Calculated properties

When Zr2Sn (space group Cmmm) is calculated with hybrid DFT (HSE06), the density of states N(E) averaged over approximately E$_F$ ± 0.2 eV is 0.533 states/eV per atom, the shear modulus (VRH average) is 50.59 GPa, the VRH Young's modulus is 131.4 GPa, the Poisson's ratio from the Hill-averaged bulk and shear moduli is 0.299, the speed of sound (longitudinal, polycrystalline) is 4.833 km/s and the polycrystalline transverse sound velocity is 2.590 km/s.
We ran DFT (r2SCAN) on Ga$_3$AuY$_2$ (space group P3m1) and found that its mean Bader atomic volume of yttrium is 15.9 Å³, its mean Bader atomic volume of gold is 27.4 Å³ and its mean Bader atomic volume of gallium is 21.7 Å³.
When BaZrF6 (space group R-3m) is calculated with DFT (r2SCAN), the CBM effective mass is 9.80 m0.
We ran DFT (PBEsol) on Ba4N2HBr (space group R-3m) (-1.5% biaxial strain in the (0001) plane) (remark: without LO-TO splitting) and found that its highest phonon wavenumber at q = 0 (without LO–TO splitting) is 734 cm⁻¹.
We ran DFT (r2SCAN) on GaTi$_2$Si (space group Amm2) and found that its D(E$_F$) is 0.51 per eV per atom.
We ran r²SCAN+rVV10 on MnVF$_6$ (space group R$\bar{3}$) (remark: not the ground state) and found that its largest on-site spin moment is 4.328 μ_B.
When a (110)-oriented surface of InCo$_2$U$_2$ (space group P4/mbm) (terminated by a half layer of In over U) is calculated with DFT (r2SCAN), the shift of the outer In atoms toward the vacuum, relative to the slab midplane is 0.10 Å.
Measurements on GeS2 (phase not stated) find a formation enthalpy of -125.4 kJ/mol (298 K). We ran RPA@r²SCAN on GeS$_2$ (space group P4$_2$/nmc) and found that its formation enthalpy is -0.50 eV atom⁻¹.
When full-Heusler TaFe2Al (space group Fm-3m) is calculated with HSE12s, the calculated band gap is 1.89 eV.
We ran r²SCAN+rVV10 on AuSr$_8$N$_4$ (space group R$\bar{3}$m) and found that its shortest Sr–N distance is 2.59 Å and its shortest Sr–Au distance is 3.14 Å.
When ZnPd$_3$Ca$_4$ (space group I4/mcm) is calculated with DFT (r2SCAN), the ε″ (interband, 3 eV) is 6.8 and the ε″ (interband, 5 eV) is 3.6.
We ran r²SCAN + spin-orbit coupling on hole carriers in Ca$_3$Ge$_2$As$_4$ (space group P2$_1$/c) (remark: The undoped crystal's own electrons and holes change the coefficient by 10 μV/K or more up to 10¹⁸ per cm³ at 900 K, and the second set's often at heavier doping and lower temperature too. Those values hang on the gap, and on giving electrons and holes the same relaxation time. r2SCAN usually makes a gap too narrow. In the DFT code and without spin-orbit coupling, HSE06 gives these bands a gap of 1.22 eV) and found that its maximum PF/τ at 300 K is 3.0 ×10¹⁰ W/(m K² s), its maximum PF/τ at 600 K is 7.5 ×10¹⁰ W/(m K² s) and its maximum PF/τ at 900 K is 13 ×10¹⁰ W/(m K² s).
When Ga$_4$CdAs$_4$S (space group R3m) is calculated with HSE06 + spin-orbit coupling, the intrinsic thermopower at 600 K is -739 μV K⁻¹ and the intrinsic thermopower at 900 K is -524 μV K⁻¹.
We ran BEEF-vdW on zinc-site cadmium ($\mathrm{Cd_{Zn}}$) in ZnMn$_3$C (space group Pm$\bar{3}$m) (sublattice concentration 1/7) (remark: doubtful: it includes the strain energy of another functional's geometry) and found that its ΔE$_{sub}$ is 0.62 eV.
We ran r²SCAN+rVV10 with the gap of HSE06, with independent particles on Cu$_7$Bi$_8$AgO$_8$S$_8$ (space group P$\bar{4}$m2) and found that its imaginary part of the film's refractive index at 248 nm is 1.58 and its thin-film refractive index (n) at λ = 248 nm is 2.83.
We ran DFT (r2SCAN) on Sc3Ru4Al (space group Pmmm) and found that its shear modulus G is 68.4 GPa, its E-modulus is 180 GPa, its Poisson ratio is 0.32, its density is 7.57 g/cc, its hydrostatic bulk modulus is 164 GPa and its A^U is 0.09.
We ran hybrid DFT (HSE06) on UKRb$_2$Cl$_8$ (space group P2/m) and found that its calculated smallest direct gap is 2.11 eV.
We ran r²SCAN+rVV10 on cubic CaO(100) on trigonal SiO$_2$(01$\bar{1}$1) and found that its shortest nearest-neighbor distance across the interface is 1.64 Å.
When titanium-site tin ($\mathrm{Sn_{Ti}}$) in Ti$_3$N (space group R$\bar{3}$c) (sublattice concentration 1/24) is calculated with N12, the density of states N(E) averaged over approximately E$_F$ ± 0.4 eV is 0.853 states/eV per atom.
When C26H8F4N4S2 (space group P21/c) (at 1.5 GPa) is calculated with sX-LDA, the calculated band gap is 0.50 eV.
We ran DFT (r2SCAN) on ZnIr$_2$Ni (space group C2/m) and found that its bare Drude plasma energy is 5.53 eV, its lowest bare plasma energy over all polarisations is 3.66 eV, its energy of the lowest plasmon mode is 16.06 eV, its plasmonic FOM (−Re ε/Im ε) at 633 nm is 0.50, its solar energy absorption of an opaque layer is 31 % and its daylight transmittance of a 10 nm film is 19 %.
When IrRh$_3$Sr$_8$O$_{16}$ (space group I$\bar{4}$) is calculated with DFT (r2SCAN), the mean Bader atomic volume of strontium is 16.4 Å³, the mean Bader atomic volume of rhodium is 10.8 Å³, the mean Bader atomic volume of iridium is 11.2 Å³ and the mean Bader atomic volume of oxygen is 13.2 Å³.
We ran hybrid DFT (HSE06) on SrMgAuSi2 (space group I-4m2) and found that its calculated band gap is 0.00 eV.
We ran DFT (r2SCAN) on a (221)-oriented surface of Ac$_3$TlO$_6$ (space group Cmc2$_1$) (remark: may be polar) and found that its surface formation energy is 0.82 J/m^2.
We ran r²SCAN with HSE06 band edges on lead-site nickel ($\mathrm{Ni_{Pb}}$) in Pb$_2$B$_2$O$_5$ (space group P1) (1a position (0.75, 0.49, 0.17), optimal growth conditions for forming this defect) and found that its formation energy (E$_F$ = E$_g$/2) is 1.00 eV.
When oxygen-site chlorine ($\mathrm{Cl_{O}}$) in Y$_2$C$_3$O$_9$ (space group I2$_1$3) (12b (0.48 0 0.25), allowed μ$_i$ giving the lowest defect E$_{form}$) is calculated with r²SCAN with HSE06 band edges (remark: further charges may be stable), the formation energy at the VBM for charge state +1 is -1.92 eV, the formation energy at the VBM for charge state 0 is 2.29 eV and the formation energy at the VBM for charge state -1 is 6.82 eV.
When TlSbF$_4$ (space group C2) ((001) in-plane biaxial strain of -2%) is calculated with HISS, the calculated min. direct gap is 5.870 eV.
When NbAl$_3$Ca$_3$Si$_2$O$_{14}$ (space group P321) (300 K) is calculated with DFT (r2SCAN), the lattice contribution to the thermal conductivity along a within one grain of size 100 nm is 1.7 W m⁻¹ K⁻¹, the κ$_L$ along b in a single 100 nm grain is 1.7 W m⁻¹ K⁻¹ and the grain-interior phonon thermal conductivity parallel to c at 100 nm grain size is 2.0 W m⁻¹ K⁻¹.
We ran r²SCAN+rVV10 on Pm-3m Ni3Ge(100) on P42/mnm MoO2(001) and found that its work of separation is 2.96 J/m^2, its shortest nearest-neighbor distance across the interface is 1.87 Å and its interfacial contact potential is 0.756 eV.
When Sc4IrCo (space group P4/mmm) is calculated with BLYP (remark: doubtful: it includes the strain energy of another functional's geometry), the formation enthalpy is -0.52 eV atom⁻¹.
We ran DFT (r2SCAN) on NaZn(CO3)(OH) (space group Pc) (at 300 K) and found that its grain-interior phonon thermal conductivity parallel to c at 100 nm grain size is 1.3 W m⁻¹ K⁻¹.
When Ba2Pd4InBi3 (space group P-4m2) is calculated with r²SCAN+rVV10, the DOS at E$_F$ with SOC is 0.58 per eV per atom.